DFT results

| Formula | Symmetry | System | Functional | Remark | Result | experiment |
|---|---|---|---|---|---|---|
| KMgP | P4/nmm | (001) surface, ending in K over P | r²SCAN | - | surface formation energy 0.18 J/m² | - |
| CuMg<sub>2</sub>InS<sub>4</sub> | I-42m, No. 121 | - | r2SCAN with spin–orbit coupling | - | valence-band spin-splitting energy 3 meV; valence-band spin-splitting coefficient α 0.11 eV Å; spin splitting Δ<sub>CB</sub> 0.00 meV | - |
| Na<sub>12</sub>CaO<sub>7</sub> | R-3, No. 148 | - | HSE06 | - | computed energy gap 3.06 eV | - |
| Y<sub>4</sub>ScTe<sub>5</sub> | I4/mmm, No. 139 | - | r2SCAN+rVV10 | - | computed energy gap 0.00 eV | - |
| pyrite FeS<sub>2</sub> | Pa-3, No. 205 | - | rev-vdW-DF2 | - | second-order elastic constant C<sub>33</sub> 415 GPa; second-order elastic constant C<sub>44</sub> 116 GPa; second-order elastic constant C<sub>66</sub> 116 GPa | C44 = 106.8 GPa (pyrite, single crystal, 301 K) |
| La4Si2O7Se3 | I41/amd | - | r²SCAN | - | frequency of the highest polar LO mode 999 cm⁻¹ | - |
| Y<sub>2</sub>In<sub>2</sub>GaN<sub>5</sub> | R-3m, No. 166 | - | r²SCAN | - | volume per atom 12.7 Å^3/atom | - |
| Mn<sub>3</sub>FeCo<sub>4</sub> (101) | P4/mmm, No. 123 | terminated by Fe over Co and, on the other side, terminated by Co over Mn, Co, Mn, Co and Mn | r²SCAN | - | surface energy averaged over both terminations 2.49 J/m²; mean surface stress (f<sub>xx</sub> + f<sub>yy</sub>)/2 (tension positive) 1.2 N/m | - |
| Pt<sub>2</sub>CuZn (001) | I4/mmm, No. 139 | terminated by a half-occupied layer of CuZn over 2 Pt | r²SCAN | - | isotropic surface stress f (tensile positive) 1.0 N/m | - |
| ScZr | C2/m, No. 12 | - | r²SCAN | - | interband part of Im ε(ω) at a photon energy of 0.5 eV 47; interband part of Im ε(ω) at a photon energy of 0.75 eV 43; interband part of Im ε(ω) at a photon energy of 1 eV 36; interband part of Im ε(ω) at a photon energy of 1.25 eV 27; interband part of Im ε(ω) at a photon energy of 1.5 eV 24; interband part of Im ε(ω) at a photon energy of 2 eV 26 | - |
| Na<sub>4</sub>BiIn<sub>3</sub>S<sub>8</sub> | R-3m, No. 166 | - | r²SCAN | - | volume per atom 21.8 Å^3/atom | - |
| Ga<sub>2</sub>AlNAs<sub>2</sub> | P-3m1, No. 164 | on the lattice of In2AlNAs2 | HSE06 | - | electronic density of states near the Fermi level (within about 0.2 eV) 0.310 states/eV per atom | - |
| TaCo3 | R-3m | - | r²SCAN | - | interband part of Im ε(ω) at a photon energy of 3 eV 30; interband part of Im ε(ω) at a photon energy of 5 eV 11 | - |
| Na<sub>3</sub>Sc<sub>3</sub>PaSe<sub>8</sub> | R-3m, No. 166 | - | r2SCAN+rVV10 | - | electron DOS effective mass 1.8 m₀; effective density of states in the conduction band at 300 K 6e+19 per cm³; energy distance to the next-lowest conduction band with the same spin orientation 0.00 eV; m<sub>dh</sub>* 16 m₀; valence band effective density of states N<sub>v</sub> at 300 K 1.7e+21 per cm³; spacing between the uppermost valence band and the next one of like spin 1.59 eV | - |
| 1T-ZrS<sub>2</sub> | - | - | r2SCAN+rVV10 | - | formation energy per atom -1.80 eV/atom | formation enthalpy = -135.3 kcal/mol (298 K) |
| Sr3Ca3As4P2 | P-62m | neutral P vacancy, 36-atom cell | PBEsol | doubtful | cell spin magnetic moment 0.251 μ_B; largest local magnetic moment (spin contribution) 0.020 μ_B | - |
| Cu<sub>3</sub>CdTi<sub>4</sub>O<sub>12</sub> | Im-3, No. 204 | - | r2SCAN+U | - | asymmetry parameter η of the Ti EFG tensor 0.00; absolute value of the nuclear quadrupole coupling constant of titanium 1.59 MHz; highest Ti NQR frequency 0.341 MHz; V<sub>zz</sub>(O) -2.84 ×10²¹ V/m²; asymmetry parameter η of the O EFG tensor 0.94; absolute value of the nuclear quadrupole coupling constant of oxygen 1.76 MHz | - |
| BaLaMgRuO<sub>6</sub> | I-4, No. 82 | - | r²SCAN | - | ∂E<sub>g</sub>/∂p -11.3 meV/GPa; computed band gap volume deformation potential 1.70 eV; computed volume deformation potential of the minimum direct band gap 1.52 eV; logarithmic volume derivative of the magnetic moment 0.15; hydrostatic bulk modulus 151 GPa | - |
| PbFCl-type CaHCl | P4/nmm | - | r2SCAN+rVV10 | - | magnetization M 0.00 Bohr magnetons per atom | - |
| ordered BeSe<sub>0.5</sub>S<sub>0.5</sub> | P-4m2, No. 115 | at 300 K | r²SCAN | - | lattice thermal conductivity 78 W/(m·K); monoisotopic lattice thermal conductivity 100 W/(m·K); lattice thermal conductivity of a polycrystal with 100 nm grains 27 W/(m·K); lattice thermal diffusivity 39 mm²/s; volumetric specific heat at constant volume 2.00 MJ/(m³ K); heat-capacity-weighted relative anharmonic linewidth (% of phonon frequency) 0.28 | - |
| C<sub>19</sub>H<sub>13</sub>BrO<sub>3</sub>S | P-1, No. 2 | missing H atom, site 2i at 0.44 0.95 0.29, in equilibrium with the phases into which the crystal would decompose | r2SCAN+rVV10 with HSE06 band edges | further charges may be stable | defect formation energy ΔH<sub>D</sub>,q (q = 0, E<sub>F</sub> = E<sub>V</sub>) 1.14 eV; defect formation energy ΔH<sub>D</sub>,q (q = -1, E<sub>F</sub> = E<sub>V</sub>) 3.50 eV | - |
| ordered LiMg<sub>0.5</sub>Zn<sub>0.5</sub>N | R3m, No. 160 | - | r²SCAN | - | min. optical phonon freq. at Γ (imag. as negative) 203.5 cm⁻¹; mean clamped-ion dielectric constant 5.314; static refractive index n(0) averaged over directions 2.305 | - |
| CsC4N3 | P-1 | - | r²SCAN | doubtful | hole conductivity effective mass (directional harmonic mean) 3.764 m₀ | - |
| LiNbO3-type FeScO<sub>3</sub> | R3c, No. 161 | - | r2SCAN+U | - | spontaneous polarization 101 μC cm⁻²; switching energy barrier ΔE (upper limit) 144 meV per atom; potential-well depth of the polar phase (upper limit) 144 meV per atom; upper limit of the intrinsic coercive field 32.7 MV/cm; energy of the nonpolar reference structure relative to the polar phase 144 meV per atom | - |